DFT results

Formula & Symmetry & System & Method & Result \\
\hline
copper titanium arsenide Cu$_2$TiAs$_2$ & P$\bar{3}$m1 & - & MACE-MPA-0 (machine-learned potential) & elastic constant C$_{44}$ 38.37 GPa; ν (Hill average) 0.328; isotropic aggregate V$_P$ 4.785 km s⁻¹; S-wave velocity of the polycrystalline material 2.422 km s⁻¹; θ$_D$ from elastic constants 318.9 K \\
VTa3Nb2C6 & P3m1 & - & MACE-MPA-0 (machine-learned potential) & elastic constant C$_{44}$ 225.4 GPa; ν (Hill average) 0.258; isotropic aggregate V$_P$ 7.465 km s⁻¹; S-wave velocity of the polycrystalline material 4.263 km s⁻¹; θ$_D$ from elastic constants 635.5 K \\
RhIn2 & Fm-3m & - & GGA-PBEsol & elastic constant C$_{44}$ 31.74 GPa; ħω_p (directional average) 7.134 eV; direction-averaged ρλ 8.906 10⁻¹⁶ Ω m²; ν (Hill average) 0.367; isotropic aggregate V$_P$ 4.114 km s⁻¹; S-wave velocity of the polycrystalline material 1.884 km s⁻¹ \\
cobalt magnesium antimonide CoMgSb & F$\bar{4}$3m & - & GGA-PBEsol & elastic constant C$_{44}$ 45.51 GPa; ħω_p (directional average) 5.415 eV; direction-averaged ρλ 8.328 10⁻¹⁶ Ω m²; ν (Hill average) 0.289; isotropic aggregate V$_P$ 5.061 km s⁻¹; S-wave velocity of the polycrystalline material 2.755 km s⁻¹ \\
Ti$_3$AsN$_2$ & P6$_3$/mmc & - & MACE-MPA-0 (machine-learned potential) & elastic constant C$_{44}$ 149.5 GPa; ν (Hill average) 0.264; isotropic aggregate V$_P$ 7.773 km s⁻¹; S-wave velocity of the polycrystalline material 4.403 km s⁻¹; θ$_D$ from elastic constants 641.2 K \\
barium silver copper phosphide Ba$_2$AgCuP$_2$ & P$\bar{6}$m2 & - & HSE06 hybrid DFT & elastic constant C$_{44}$ 33.90 GPa; ν (Hill average) 0.237; isotropic aggregate V$_P$ 4.315 km s⁻¹; S-wave velocity of the polycrystalline material 2.534 km s⁻¹; θ$_D$ from elastic constants 286.1 K \\
Ba6AlSbP & P-6 & - & PET-OMat-S (machine-learned potential) & elastic constant C$_{44}$ 15.33 GPa; ν (Hill average) 0.294; isotropic aggregate V$_P$ 2.831 km s⁻¹; S-wave velocity of the polycrystalline material 1.529 km s⁻¹; θ$_D$ from elastic constants 146.9 K \\
ordered RuCoCuAl$_{0.5}$Ga$_{0.5}$ & P4mm & 1 + 1 superlattice & PET-OMat-S (machine-learned potential) & elastic constant C$_{44}$ 123.1 GPa; ν (Hill average) 0.340 \\
intermetallic ZrSn$_2$ & P6$_4$22 & - & MACE-MPA-0 (machine-learned potential) & elastic constant C$_{44}$ 43.92 GPa; ν (Hill average) 0.261; isotropic aggregate V$_P$ 4.517 km s⁻¹; S-wave velocity of the polycrystalline material 2.568 km s⁻¹; θ$_D$ from elastic constants 297.5 K \\
intermetallic Zr$_2$InMg & P4/mmm & - & PET-OMAD-S (machine-learned potential) & elastic constant C$_{44}$ 67.21 GPa; ν (Hill average) 0.290 \\
KPb3 & R-3m & - & PET-OMAD-S (machine-learned potential) & elastic constant C$_{44}$ 10.38 GPa; ν (Hill average) 0.285; isotropic aggregate V$_P$ 1.864 km s⁻¹; S-wave velocity of the polycrystalline material 1.022 km s⁻¹; θ$_D$ from elastic constants 106.7 K \\
intermetallic ZrRuCoAl & F$\bar{4}$3m & - & GGA-PBEsol & elastic constant C$_{44}$ 93.24 GPa; ν (Hill average) 0.286; isotropic aggregate V$_P$ 6.340 km s⁻¹; S-wave velocity of the polycrystalline material 3.470 km s⁻¹; θ$_D$ from elastic constants 474.6 K \\